Q: What does LAK give for YAl3O6 [No. 148]?
A: The hole effective mass (harmonic mean over directions) is 1.419 m_e.

Q: What does DFT-r2SCAN give for Sn2Si3Ge3 [Cm]?
A: The hole effective mass (harmonic mean over directions) is 0.103 m_e, the highest Γ-point phonon frequency of the simulation cell is 462.9 cm-1 and the mixing enthalpy with respect to Cm SnSi3 and Cm SnGe3 is -6.433 meV/atom.

Q: What does DFT-PBEsol give for Cs2AuCuTe2 [No. 12] (remark: doubtful)?
A: The hole effective mass (harmonic mean over directions) is 0.364 m_e.

Task: estimate the DFT (LDA) result for Zn3Se2Te [No. 44].
Answer: hole effective mass (harmonic mean over directions) 0.199 m_e, Hill-averaged shear modulus G_H 29.28 GPa, VRH-averaged elastic modulus E 76.44 GPa, Voigt-Reuss-Hill Poisson ratio ν_VRH 0.305 and polycrystalline longitudinal sound velocity 4.270 km/s

Task: estimate the GFN1-xTB (tight binding) result for alpha-trisilicon tetranitride (under +5.4% shear between [0001] and [11-20]) (remark: doubtful).
Answer: hole effective mass (harmonic mean over directions) 2.487 m_e

Task: estimate the GLLB-SC result for SrSnSe2 [No. 26].
Answer: hole effective mass (harmonic mean over directions) 0.152 m_e

Task: estimate the rVV10 result for PbH3BrClF [No. 62] (under 1 GPa).
Answer: hole effective mass (harmonic mean over directions) 2.476 m_e

Task: estimate the LDA+U result for SrCoO6Br [P312].
Answer: hole effective mass (harmonic mean over directions) 2.898 m_e, Hill-averaged shear modulus G_H 60.00 GPa, VRH-averaged elastic modulus E 155.7 GPa, second-order elastic constant C11 262.4 GPa and second-order elastic constant C12 115.0 GPa

Q: What does DFT-PBEsol give for CsKLi2Se2 [No. 99]?
A: The hole effective mass (harmonic mean over directions) is 0.872 m_e, the Hill-averaged shear modulus G_H is 11.77 GPa, the VRH-averaged elastic modulus E is 29.44 GPa, the second-order elastic constant C11 is 45.57 GPa and the second-order elastic constant C12 is 8.38 GPa.

Task: estimate the DFT-r2SCAN result for Al3Sc2In2N7 [No. 139].
Answer: hole effective mass (harmonic mean over directions) 0.556 m_e

Q: What does MGGAC give for Hf2Pt2GeSn [No. 160]?
A: The hole effective mass (harmonic mean over directions) is 0.385 m_e.

Task: estimate the vdW-DF2 result for AgCdAlTe3 [No. 8] (remark: doubtful).
Answer: hole effective mass (harmonic mean over directions) 0.643 m_e

Task: estimate the DFT-r2SCAN result for monoclinic WO3 [P21/c] (+4.5% shear strain between [010] and [001]).
Answer: hole effective mass (harmonic mean over directions) 2.271 m_e, ΔE vs. the undeformed cell 3.720 meV/atom and tangential stress 1.578 GPa

Task: estimate the TASK result for hafnium trisulphide [No. 11] (remark: doubtful).
Answer: hole effective mass (harmonic mean over directions) 0.967 m_e

Q: What does DFT-HSE06 give for Rb2PbSn2Se4 [No. 12] (remark: doubtful)?
A: The hole effective mass (harmonic mean over directions) is 0.530 m_e.

Task: estimate the LDA (VWN) result for dimagnesium iron hexahydride [No. 225] (remark: doubtful).
Answer: hole effective mass (harmonic mean over directions) 6.816 m_e